{"compound": "Mo6IrAl", "space_group": "Pm-3", "method": "r²SCAN", "volume of the unit cell [Å³]": 122.0, "number of atoms in the cell": 8}
{"compound": "Ni₂BiS", "space_group": "Pmma", "method": "r2SCAN+rVV10", "unit cell volume [Å³]": 140.4, "number of formula units Z": 2}
{"compound": "Pt2NiAg2Cu7", "space_group": "Pmm2", "method": "EAM (force field)", "volume of the conventional unit cell (Z = 1) [Å³]": 154.8}
{"compound": "orthorhombic holmium ferrite", "method": "PBE0", "unit-cell volume [Å³]": 221.8, "number of atoms in the cell": 20}
{"compound": "LiLuPtPb", "space_group": "F-43m", "method": "r²SCAN", "unit cell volume [Å³]": 302.4, "number of atoms in the cell": 16, "volume per atom [Å³]": 18.90}
{"compound": "distorted 1T-niobium(IV) telluride", "method": "r2SCAN+rVV10", "volume of the unit cell [Å³]": 481.3, "number of atoms in the cell": 18}
{"compound": "GaAlN2", "space_group": "R-3m", "method": "GGA-PBEsol", "unit cell volume (hexagonal axes) [Å³]": 212.3, "number of formula units Z": 6, "volume per atom [Å³]": 8.847}
{"compound": "ZrHgS2", "space_group": "R-3m", "method": "r²SCAN", "unit cell volume (hexagonal axes) [Å³]": 312.2, "number of formula units Z": 3}
{"compound": "anti-ReO3 tricopper nitride", "method": "BLYP", "conventional cell volume [Å³]": 58.96, "number of atoms in the cell": 4}
{"compound": "indium mononitride", "method": "SCAN", "cell volume V (4 atoms) [Å³]": 62.26, "volume per atom [Å³]": 15.56}
{"compound": "KNaAl₂S₄", "space_group": "I-4", "method": "r2SCAN+rVV10", "conventional cell volume (16 atoms) [Å³]": 371.7, "volume per atom [Å³]": 23.23}
{"compound": "AgAlIBr3", "space_group": "P1", "method": "GGA-PBEsol", "unit cell volume [Å³]": 204.0, "number of formula units Z": 1}